Calculated properties

* Cs2In3 in I4/mmm: r2SCAN + spin-orbit coupling (remark: The undoped crystal's own electrons and holes change the coefficient by 10 μV/K or more up to 10²⁰ per cm³ at 300 K, up to 10²⁰ at 600 K and up to 10²⁰ at 900 K, and the second set's often at heavier doping and lower temperature too. Those values, of which some even have their sign reversed, hang on the overlap, and on giving electrons and holes the same relaxation time. r2SCAN can close a real gap. HSE06 gives these bands a gap of 0.16 eV) intrinsic electrical conductivity in the a direction divided by the relaxation time at 300 K 5.2 ×10¹⁸ per Ω m s, intrinsic electrical conductivity in the a direction divided by the relaxation time at 600 K 9.9 ×10¹⁸ per Ω m s, intrinsic electrical conductivity in the a direction divided by the relaxation time at 900 K 14 ×10¹⁸ per Ω m s, σcc/τ at zero doping and T = 300 K 0.26 ×10¹⁸ per Ω m s, σcc/τ at zero doping and T = 600 K 0.87 ×10¹⁸ per Ω m s, σcc/τ at zero doping and T = 900 K 2.2 ×10¹⁸ per Ω m s
* BaSi7P10 in P1: HSE06 + spin-orbit coupling electrical conductivity per relaxation time σ/τ of the undoped material in its most conductive direction at 900 K 0.0030 ×10¹⁸ per Ω m s, undoped electrical conductivity over relaxation time along the second principal axis at 900 K 0.0018 ×10¹⁸ per Ω m s, electrical conductivity divided by relaxation time (undoped, third-best conducting axis, 900 K) 0.0016 ×10¹⁸ per Ω m s
* Ag2CdGeS4 in I-42m: HSE06 + spin-orbit coupling intrinsic electrical conductivity in the a direction divided by the relaxation time at 900 K 0.00031 ×10¹⁸ per Ω m s, σcc/τ at zero doping and T = 900 K 0.00027 ×10¹⁸ per Ω m s
* Ag2HgS4Si in I-42m: HSE06 + spin-orbit coupling intrinsic electrical conductivity in the a direction divided by the relaxation time at 900 K 0.00071 ×10¹⁸ per Ω m s, σcc/τ at zero doping and T = 900 K 0.00038 ×10¹⁸ per Ω m s